Simulation summary

PBEsol+DMFT at 600 K with a fixed double counting predicts that Mg2CrTiN4 (space group C2/m) (double counting: fixed, bands: pbesol, kelvin: 600) has a magnetic ions' share of the states at the poorer edge of the gap by DMFT, taken as 0 if there is no gap or a wide band sets it of 0.00 %. vdW-DF-cx gives K2AlH5 (space group P4/mmm) (remark: without LO-TO splitting) a top optical phonon of 1464 cm-1.